Formula, Symmetry, System, Theory, Result
ordered Mg0.5Zn0.5Pt, "P4/mmm, no. 123", -, DFT (r2SCAN), field gradient Vzz (Mg) -0.68 ×10²¹ V/m²; field gradient's asymmetry (Mg) 0.00; quadrupole coupling size (Mg) 3.27 MHz; highest NQR line (Mg) 0.981 MHz; field gradient Vzz (Zn) -2.29 ×10²¹ V/m²; field gradient's asymmetry (Zn) 0.00
Cu3SbTe4, "C2/m, no. 12", -, MS0, calculated band gap 0.00 eV
Chevrel-phase Mo6S8Y, -, "(01-12) surface, top layer S, then a half-occupied layer of S and Mo", DFT (r2SCAN), outer atoms move out from slab middle (S) 0.12 Å
LaNiZn, C2/m, -, DFT (r2SCAN), shear modulus 19.1 GPa; Young's modulus 52.5 GPa; Poisson ratio 0.37; density 7.31 g/cm³; hydrostatic bulk modulus 66.3 GPa; universal anisotropy index 1.5